tetragonal Hf$_2$Ga (103) surface [I4/mcm] by r2SCAN -> work function 3.75 eV
cubic ScNiPtAl [F$\bar{4}$3m] by r2SCAN -> states at the Fermi level 0.34 per eV per atom
monoclinic La$_3$PtIn [P2$_1$/m] by r2SCAN -> states at the Fermi level per eV per atom of its element (La 5d) 1.24, states at the Fermi level per eV per atom of its element (La 4f) 0.13, states at the Fermi level per eV per atom of its element (Pt 5d) 0.11, states at the Fermi level per eV per atom of its element (In 5s) 0.034, states at the Fermi level per eV per atom of its element (In 5p) 0.38
cubic AuCdSb [F$\bar{4}$3m] by r2SCAN -> shear modulus 16 GPa, Young's modulus 46 GPa
monoclinic HfSi$_3$O$_8$ [C2/m] by B3LYP -> computed band gap 5.65 eV
hexagonal ZrFeRu$_2$B$_2$ [P$\bar{6}$m2] by r2SCAN -> bulk modulus 183 GPa
tetragonal AuAsO$_4$ (100) surface [I$\bar{4}$], film thickness 9.0 Å by HSE06 -> surface electron affinity 5.72 eV
cubic HfZrFeCo [F$\bar{4}$3m] by r2SCAN -> interband ε2 (3 eV) 17, interband ε2 (5 eV) 13